Simulation summary

Formula & Symmetry & Functional & Remark & Result \\
\hline
cadmium zinc sulfide CdZnS₂ & P-4m2 & HSE06 & - & κL along the highest-κL direction (BTE, HSE06, 300 K) 16.03 W/m-K \\
Na₂HPO₃ & P2₁/c & r2SCAN & - & electron effective mass 1.80 m_0 \\
ruthenium rhodium copper germanide RuRhCuGe & F-43m & r2SCAN & - & real relative permittivity (n² − k²) at 633 nm 0.96; Im(ε) at 633 nm 16 \\
CrB(111)/Ba₂ZrS₄(001) & - & r2SCAN+rVV10 with HSE06 band edges & this method failed a lab check: a barrier's change between two metals on one substrate & electron Schottky barrier -0.995 eV; hole Schottky barrier 2.36 eV \\
RuGa₂(111)/Cu₂CdSiTe₄(103) junction & - & r2SCAN+rVV10 & - & work of separation W_sep 1.24 J m⁻²; minimum interfacial distance 2.33 Å; interface dipole -0.02 eV \\
Sc4Mg3In2 & P-3m1 & r2SCAN & - & EFG Vzz (In) 5.25 ×10²¹ V/m²; asymmetry parameter of the electric field gradient at In 0.00; In quadrupolar coupling magnitude 98.1 MHz; highest ν_NQR(In) 16.3 MHz \\
TiVCP & P-6m2 & r2SCAN & - & G-modulus 153 GPa; modulus of elasticity in tension 372 GPa; Poisson's ratio 0.21; density 5.01 g/cm3; modulus of hydrostatic compression 216 GPa; elastic anisotropy (universal index) 0.33 \\
Ba-Pd-Pt-Ag compound Ba₆PdPtAg₂ & P2₁/c & r2SCAN & - & DOS(EF) 0.61 per eV per atom \\